## Ba2Pt3SbO12 in R-3m
DFT-r2SCAN results
T_MFA: 271 K
Weiss temperature θW: 271 K
spin-wave bandwidth: 253 meV

## RbFe₂Te₃ in Cmcm
DFT-r2SCAN results
T_MFA: 1570 K
Weiss temperature θW: -924 K
spin-wave bandwidth: 261 meV
maximum magnon velocity v_max: 77 km s⁻¹

## Ni₂IrAu in P4/mmm
DFT-r2SCAN results
T_MFA: 484 K
Weiss temperature θW: 426 K
spin-wave bandwidth: 757 meV

## BiNiCrO₅ in P1̄
DFT-r2SCAN results
T_MFA: 208 K
Weiss temperature θW: -118 K
spin-wave bandwidth: 123 meV

## Fr₅IrO₆ in C2/m
DFT-r2SCAN results
T_MFA: 85 K
Weiss temperature θW: 85 K
spin-wave bandwidth: 44 meV

## Sr₃Al₂ZrO₉ in P3̄m1
DFT-r2SCAN results
T_MFA: 341 K
Weiss temperature θW: 341 K
spin-wave bandwidth: 516 meV

## Fr₂MnF₅ in P4/mmm
r2SCAN+U results
T_MFA: 137 K
Weiss temperature θW: -139 K

## Mg₁₄ZnFeO₁₆ in P4/mmm
DFT-r2SCAN results
T_MFA: 212 K
Weiss temperature θW: -203 K
spin-wave bandwidth: 28 meV
maximum magnon velocity v_max: 18 km s⁻¹

## ZrFeP in Pnma
DFT-r2SCAN results
T_MFA: 969 K
spin-wave bandwidth: 386 meV
maximum magnon velocity v_max: 52 km s⁻¹
lowest magnon velocity: 28 km s⁻¹